First-principles data

r2SCAN predicts that HfMn$_{2}$Ga$_{5}$ (I4/mmm, no. 139) (ferromagnetic (100) sheets with alternating magnetization) has an electronic density of states near the Fermi level (within about 0.4 eV) of 0.518 states/eV per atom, a highest spin magnetic moment among all atomic sites of 3.539 μ_B and an energy referenced to the solution from a ferromagnetic initial guess of 218.4 meV per Mn atom. r2SCAN gives Pd substituting for Co in Co2Al3Si (Fd-3m) (1 in 8) an electronic density of states near the Fermi level (within about 0.4 eV) of 0.355 states/eV per atom. TPSS predicts that In2SbAs (P4/mmm) (1 + 1 superlattice) has an electronic density of states near the Fermi level (within about 0.4 eV) of 0.565 states/eV per atom. r2SCAN gives SrNi$_{4}$Cu$_{8}$ (C2/m, no. 12) an electronic density of states near the Fermi level (within about 0.4 eV) of 0.576 states/eV per atom. r2SCAN predicts that TaNi$_{2}$Ge$_{3}$ (P4/mmm, no. 123) has an electronic density of states near the Fermi level (within about 0.4 eV) of 0.504 states/eV per atom and a maximum zone-centre vibrational frequency of the computational cell of 231.3 cm⁻¹. HSE06 predicts that a neutral V vacancy in HfZrV4 (F-43m) (24-atom cell) has an electronic density of states near the Fermi level (within about 0.4 eV) of 1.347 states/eV per atom. PBEsol predicts that a neutral Nb vacancy in NbMoN2 (P-6m2) (36-atom cell) has an electronic density of states near the Fermi level (within about 0.4 eV) of 0.358 states/eV per atom. r2SCAN gives AgGaAl$_{5}$ (P4/mmm, no. 123) an electronic density of states near the Fermi level (within about 0.4 eV) of 0.359 states/eV per atom. LDA gives HfPt6Ge6 (P6/mmm) an electronic density of states near the Fermi level (within about 0.4 eV) of 0.580 states/eV per atom. PBEsol gives Hf$_{3}$Zr$_{2}$VN$_{6}$ (P3m1, no. 156) (biaxially strained by +2% in the (0001) plane) an electronic density of states near the Fermi level (within about 0.4 eV) of 0.433 states/eV per atom, a strain-induced change in total energy of 15.67 meV/atom and an average in-plane normal stress (+ tensile, − compressive) of 10.87 GPa. PBEsol gives IrB (P6$_{3}$/mmc, no. 194) an electronic density of states near the Fermi level (within about 0.4 eV) of 0.147 states/eV per atom. LDA gives a neutral In-on-Zr antisite (8-fold site) in Zr5In3 (P63/mcm) (32-atom cell) an electronic density of states near the Fermi level (within about 0.4 eV) of 1.018 states/eV per atom. r2SCAN+rVV10 predicts that neutral antisite hafnium on the antimony sublattice ($\mathrm{Hf_{Sb}}$) (next to 3 Hf and 3 Zr) in HfZr$_{3}$Sb$_{2}$As$_{2}$ (P3m1, no. 156) (supercell size: 32 atoms) has an electronic density of states near the Fermi level (within about 0.4 eV) of 0.488 states/eV per atom. r2SCAN predicts that Ba$_{2}$Au$_{4}$AgSi$_{3}$ (P-4m2, no. 115) has an electronic density of states near the Fermi level (within about 0.4 eV) of 0.386 states/eV per atom. HSE06 gives TiAuIn$_{2}$ (P4/mmm, no. 123) an electronic density of states near the Fermi level (within about 0.4 eV) of 0.452 states/eV per atom. r2SCAN+D3(BJ) predicts that TiPt3S4Se4 (P3m1) (at 1 GPa) has an electronic density of states near the Fermi level (within about 0.4 eV) of 0.241 states/eV per atom.